First-principles data

According to Tersoff (force field), GeSi7 in #215 has a volume of the conventional unit cell of 162.7 Å³, a number of atoms in the cell of 8 and a volume per atom of 20.33 Å³.
According to DFT (PBE), vacancy-ordered double perovskite Rb2TeI6 in #128 has a unit cell volume (Z = 2) of 843.8 Å³.
According to DFT (PBEsol), kappa-Fe3AlC has a unit cell volume of 51.83 Å³ and a number of atoms in the cell of 5.
At the hybrid DFT (HSE06) level, RbSrCl3 in #127 shows a unit-cell volume of 345.4 Å³ and a number of atoms in the cell of 10.
At the DFT (PBE) level, LaAuGe in #186 shows a unit cell volume of 144.3 Å³, a number of atoms in the cell of 6 and a volume per atom of 24.06 Å³.
According to SevenNet-0 (machine-learned potential), Ba2Bi2O2TeS2 in #12 has a unit-cell volume (Z = 2) of 515.5 Å³ and a volume per atom of 28.64 Å³.
According to DFT (LDA), Sn3CSi12 in #119 has a unit cell volume of 654.5 Å³ and a number of formula units Z of 2.
At the r2SCAN0 level, TlInCdGeSe4 in #23 shows a unit cell volume (Z = 2) of 439.9 Å³ and a volume per atom of 27.49 Å³.
At the SevenNet-0+D3(BJ) (machine-learned potential) level, BiSbSSe2 in #8 shows a unit cell volume (20 atoms) of 527.5 Å³ and a volume per atom of 26.38 Å³.
According to DFT (PBE), SnSi2Ge3 in #36 has a cell volume V of 580.6 Å³, a number of formula units Z of 4 and a volume per atom of 24.19 Å³.
At the PBE+D3 level, beta-Ag2MoO4 (remark: D3 may have made this false) shows a cell volume of 808.6 Å³, a number of formula units Z of 8 and a volume per atom of 14.44 Å³.
At the DFT (r2SCAN) level, TaGa in #62 shows a volume of the unit cell of 129.9 Å³, a number of formula units Z of 4 and a volume per atom of 16.24 Å³.
According to DFT (r2SCAN), Nb3Ag in #223 has a unit-cell volume of 142.6 Å³ and a number of atoms in the cell of 8.
At the DFT (r2SCAN) level, ScInS2 in #194 shows a unit cell volume (8 atoms) of 180.2 Å³.
At the DFT (PBEsol) level, InSb-I shows a conventional cell volume (8 atoms) of 276.2 Å³.
At the DFT (r2SCAN) level, Ag2ZnSnSTe3 in Cm shows a unit-cell volume (16 atoms) of 473.5 Å³.